Computed values

r2SCAN run on K2SnCl4·H2O in Pnma finished: electrons per atom (filled shells, O 2p) = 5.0, band centre from the valence band top (filled shells, O 2p) = -4.33 eV, electrons per atom (filled shells, H 1s) = 0.4, band centre from the valence band top (filled shells, H 1s) = -7.31 eV, electrons per atom (filled shells, Cl 3p) = 5.6, band centre from the valence band top (filled shells, Cl 3p) = -1.94 eV
r2SCAN run on Mg3Zn2Al intermetallic in Fd-3m finished: states at the Fermi level per eV per atom of its element (Zn 3d) = 0.008, states at the Fermi level per eV per atom of its element (Al 3p) = 0.29
r2SCAN+rVV10 run on francium niobium sulfide FrNbS3 in Pnma finished: volume = 29.9 Å³ per atom
r2SCAN run on Sr3La4O9 in R3 finished: isochoric specific heat at 298 K = 0.366 J/(g K)
HSE06+D3(BJ) run on ZrW2MoSe3S5 in Pm, uniaxially strained by +1% along [100] finished: calculated band gap = 0.00 eV
r2SCAN+rVV10 run on cubic GaSb(110)/tetragonal InGaSb2(100) [zincblende (110)], coincidence cell 3 (remark: this method missed its lab check) finished: valence offset (film less substrate) = -0.05 eV, conduction offset (film less substrate) = 0.39 eV
r2SCAN run on chromium nickel silicide CrNiSi in Pnma, parallel (FM) spin order finished: largest spin moment on one atom = 3.002 μB
r2SCAN run on Na3Hg2 intermetallic in P42/mnm finished: permittivity at 633 nm (ε1) = -10, permittivity at 633 nm (ε2) = 3.6
r2SCAN run on Ti2FeRh2CuAl2 in P-4m2 finished: field gradient Vzz (Cu) = -0.10 ×10²¹ V/m², field gradient's asymmetry (Cu) = 0.00, quadrupole coupling size (Cu) = 0.548 MHz, highest NQR line (Cu) = 0.274 MHz, field gradient Vzz (Al) = -0.47 ×10²¹ V/m², field gradient's asymmetry (Al) = 0.99
r2SCAN+U run on perovskite potassium vanadium trifluoride finished: energy above hull = 0.0 meV/atom, density = 3.45 g/cm³
r2SCAN run on In8GaBi2 in Immm finished: plasma frequency = 5.42 eV, rms Fermi velocity = 8.83 ×10⁵ m/s, resistivity times mean free path = 15.8 ×10⁻¹⁶ Ω m², lowest plasma frequency = 5.27 eV, highest plasma frequency = 5.58 eV, resistivity times mean free path along best axis = 14.8 ×10⁻¹⁶ Ω m²
r2SCAN+rVV10 with dielectric-dependent hybrid r2SCAN band edges run on cubic GaP(110)/tetragonal AgAlS2(110) (remark: this method missed its lab check) finished: valence offset (film less substrate) = 1.34 eV, conduction offset (film less substrate) = -0.16 eV
HSE06 run on lithium magnesium bromide LiMgBr3 in C2/m finished: calculated band gap = 5.57 eV
strained cells' levels (r2SCAN, without spin-orbit coupling) run on InGa12AlN14 in Pmm2, temperature: 300, bands: hse06, carriers: holes, doping: 19 finished: holes' deformation potential = 2.9 eV
r2SCAN+rVV10 run on cesium rubidium vanadium selenide CsRbVSe3 in C2/m finished: mean electron mass = 4.10 electron masses
r2SCAN run on La3Ir2Pd2Sn4 intermetallic in Immm finished: resistivity times mean free path along worst axis = 33.5 ×10⁻¹⁶ Ω m²
r2SCAN+SOC run on Bi4GeTe7 in P-3m1 (remark: The undoped crystal's own electrons and holes change the coefficient by 10 μV/K or more up to 10¹⁹ per cm³ at 300 K, up to 10²⁰ at 600 K and up to 10²⁰ at 900 K, and the second set's often at heavier doping and lower temperature too. Those values hang on the gap, and on giving electrons and holes the same relaxation time. r2SCAN can close a real gap. HSE06 gives these bands a gap of 0.01 eV) finished: undoped conductivity over relaxation time (300 K) = 0.55 ×10¹⁸ per Ω m s, undoped conductivity over relaxation time (600 K) = 2.2 ×10¹⁸ per Ω m s, undoped conductivity over relaxation time (900 K) = 4.6 ×10¹⁸ per Ω m s
r2SCAN run on Ca6N2Se3 in R-3c finished: gap slope with pressure = 53.4 meV/GPa, calculated gap slope with log volume = -3.01 eV, calculated least direct gap slope with log volume = -3.01 eV, hydrostatic bulk modulus = 56.4 GPa
r2SCAN run on Ba6Mg11F34 in P-1, at 600 K finished: frequency below which heat is carried (50%) = 40 cm-1, frequency below which heat is carried (90%) = 246 cm-1
r2SCAN run on lanthanum nickel iridium oxide LaNiIrO6 in P312, inner-shell 4f electrons of Ir atoms, reference: iridium, in space group 225 finished: binding energy from the valence band top = 62.54 eV, binding energy shift = 1.74 eV, initial state part of the shift = 1.61 eV, screening part of the shift = 0.13 eV
r2SCAN+rVV10 run on amorphous In14Ag9As5Se72 (remark: a learned potential made the glass; its conductivities tend to be high) finished: Cahill-Pohl minimum thermal conductivity at 300 K = 0.31 W/(m K), Cahill-Pohl minimum thermal conductivity at high temperature = 0.32 W/(m K), longitudinal speed of sound = 2.55 km/s, transverse speed of sound = 1.32 km/s
r2SCAN+rVV10 run on chromium tantalum selenide CrTa4Se4 in Pbam finished: bulk modulus = 37 GPa
r2SCAN+rVV10 run on cesium sodium yttrium chloride CsNa2YCl6 in R3 finished: electron mass (in the ab plane) = 17 m_e, electron mass (along c) = 5.0 m_e
r2SCAN run on Na2CoS2 in Ibam, at 300 K finished: cubic forces at classical thermal displacements percent of harmonic = 26, four phonon percent of heat carrying phonons scattering = 16, tunnelling percent of conductivity = 13